Computed values

Calculations on Ca2Pt2Sn (C2/c) with r²SCAN yield an elastic constant (C11) of 144 GPa, an elastic constant (C12) of 57.3 GPa, an elastic constant (C13) of 64.2 GPa, an elastic constant (C22) of 110 GPa, an elastic constant (C23) of 57.3 GPa and an elastic constant (C33) of 123 GPa.
With r2SCAN+rVV10 with HSE06 band edges, we obtain for Rb2PtS2 (001) [Immm] on an As2Te3 (201) [C2/m] substrate, lattice match 2 a valence offset (film less substrate) of 0.203 eV and a conduction offset (film less substrate) of 1.95 eV.
Calculations on Ca4Th3UN8 (No. 166) with r²SCAN yield a sizes of spin moments (with spin-orbit coupling, U) of 1.11 μB and a net spin moment (with spin-orbit coupling) of 1.49 μB per formula unit.
With r²SCAN, we obtain for La8Sn2Si (No. 12) a net moment of 0.08 μB/atom.
Calculations on NaCu3F6 (Cmmm) with r²SCAN yield a magnetisation of 0.19 T and a spin polarisation at Fermi level of -100 %.
Calculations on AgHgAsS3 (Cc) with r2SCAN+SOC yield a undoped Seebeck coefficient (best conducting, 900 K) of -538 μV/K, a undoped Seebeck coefficient (second, 900 K) of -762 μV/K and a undoped Seebeck coefficient (third, 900 K) of -363 μV/K.
With r²SCAN, we obtain for BaSrS2O8 (No. 148) a lowest optical phonon at the zone centre (negative if imaginary) of 71.03 cm⁻¹.
With r²SCAN, we obtain for FeCo2SnN (No. 123) an elastic constant (C11) of 312 GPa, an elastic constant (C12) of 141 GPa, an elastic constant (C13) of 105 GPa, an elastic constant (C33) of 338 GPa, an elastic constant (C44) of 70.2 GPa and an elastic constant (C66) of 104 GPa.
Calculations on In4SnBi4 (No. 87) with Meep, on r2SCAN+rVV10 yield a wire-grid extinction ratio at 248 nm of 17.9 dB and a wire-grid transmittance at 248 nm of 56 %.
With r²SCAN, we obtain for NbCo7 (No. 225) a magnetisation of 1.22 T and a spin polarisation at Fermi level of -81 %.
Calculations on Mg2TaAlB8 (No. 191) with r²SCAN yield a mean interband ε2 from 800 to 2500 nm of 20.
Calculations on Al3InP4 (No. 8) with r²SCAN yield a shear modulus (Hill average) of 45.64 GPa, a Young's modulus (Hill average) of 116.0 GPa, a highest zone-centre vibration of the computed cell of 437.0 cm⁻¹, an energy of mixing from InP and AlP in the P63mc structure of 17.30 meV/atom, a Poisson's ratio (Hill average) of 0.271 and a Vickers hardness (empirical estimate) of 6.892 GPa.
With SevenNet-l3i5 (machine-learned potential), we obtain for HfPdCu (I4mm) (-1.5% biaxial strain in the (110) plane) an energy relative to the unstrained cell of 6.816 meV/atom and a mean in-plane stress, positive in tension of -4.779 GPa.
Calculations on Cd2GeSiN4 (No. 121) (biaxially strained by -1.5% in the (001) plane) with HSE yield a calculated band gap of 1.71 eV.
Calculations on Na3Ag4Fe2Cr3O16 (No. 8) with r2SCAN+U yield a volume of 12.5 Å³/atom.
Calculations on Hf2Se3S3 (Pm) with r²SCAN (remark: signs depend on the cell's orientation) yield a second-harmonic coefficient (d11) of -75.0 pm/V, a second-harmonic coefficient (d31) of 8.98 pm/V, a second-harmonic coefficient (d33) of 5.11 pm/V, a second-harmonic coefficient (d13) of 4.01 pm/V, a second-harmonic coefficient (d32) of -1.93 pm/V and a second-harmonic coefficient (d12) of -0.79 pm/V.
With r2SCAN+U, we obtain for Lu2Co(SO4)2(TeO3)2 (No. 2) a site moments (Co) of 2.61 μB.
With r²SCAN, we obtain for BeCP2 (No. 122) (temperature: 300) a lattice thermal conductivity along c at 300 K by the Boltzmann equation in r2SCAN of 145.71 W/(m K).
Calculations on Ca3Mn2O8 (No. 166) with r2SCAN+U yield an energy above hull of 102 meV/atom and a density of 3.69 g/cm³.
Calculations on La on Ba's site in Ba4Ta2O9 (P63/m) (site 2b at 0 0 0) with r2SCAN with HSE06 band edges (remark: further charges may be stable) yield a transition level above valence band (+1/0) of 4.79 eV and a transition level below conduction band (+1/0) of 0.80 eV.
Calculations on Na3CuH4 (No. 31) with r2SCAN shifted to the HSE06 gap yield an onset of direct absorption at 1 per μm of 3.61 eV, a calculated onset above band gap of 0.38 eV, an onset of direct absorption at 10 per μm of 3.84 eV, a direct absorption at 589 nm of 0.00 per μm and an efficiency of an ideal solar cell 0.5 μm thick by direct absorption of 1.1 %.
With r²SCAN, we obtain for VGa3 (I4/mmm) a reflectance (450 nm) of 56 %, a reflectance (550 nm) of 55 %, a reflectance (633 nm) of 52 % and a reflectance (650 nm) of 52 %.
With r²SCAN, we obtain for MnGe (No. 198) (P = 10 GPa) a volume of 12.7 Å³/atom.
With MACE-MPA-0 (machine-learned potential), we obtain for Zr2MnRh (No. 123) (P4/mmm configuration, 33% heteroatomic pairs) a volume of 16.9 Å³/atom.
With r2SCAN+rVV10, we obtain for the (100) face of ZrNbFe2Ru2Sn2 (No. 115) a surface energy of 2.05 J/m2.
With r2SCAN+rVV10, we obtain for C18H15FO (No. 7) an elastic constant (C44) of 7.0 GPa, an elastic constant (C55) of 7.1 GPa, an elastic constant (C66) of 7.1 GPa, an elastic constant (C15) of -2.4 GPa, an elastic constant (C25) of -1.3 GPa and an elastic constant (C35) of -4.9 GPa.
Calculations on BaSr2CaSe4 (No. 65) with GGA-PBEsol yield a lowest optical phonon at the zone centre (negative if imaginary) of 62.56 cm⁻¹, a mean electronic relative permittivity of 5.589 and a long-wavelength refractive index (mean over directions) of 2.364.
With r2SCAN+D3(BJ), we obtain for CdMg7O8 (No. 156) a static permittivity of 6.1.
With r²SCAN, we obtain for V4Fe3Co (P4/mmm) a nearest neighbours (V–Fe) of 2.50 Å and a nearest neighbours (V–Co) of 2.51 Å.
With r²SCAN, we obtain for Rb6AlSb3 (No. 11) a net moment of 0.00 μB/atom.
Calculations on Sc3SbPO (No. 11) with r²SCAN yield a unscreened plasma energy of free electrons of 2.20 eV, a least unscreened plasma energy over polarisations of 1.64 eV, a lowest plasmon of 15.56 eV, a sunlight absorbed by an opaque piece of 64 %, a daylight through a 10 nm film of 40 % and a width of hyperbolic range of 0.00 eV.
With r²SCAN, we obtain for V2Ru3Ir3 (No. 187) a resistivity times mean free path along worst axis of 12.3 ×10⁻¹⁶ Ω m².